First-principles data

Formula  Space group  Theory  Result
Sc6Cu4AlIn  Fmmm  PET-OMat-S (machine-learned potential)  cell volume V (48 atoms) 888.6 Å³
monoclinic AuAg2  No. 12  DFT-r2SCAN  cell volume 208.4 Å³; number of atoms in the cell 12
tetragonal Hf2Si  No. 140  DFT-PBEsol  volume of the unit cell 218.0 Å³; number of formula units Z 4
trigonal TaTi2CN2  No. 156  DFT-PBE  unit-cell volume 63.30 Å³; number of atoms in the cell 6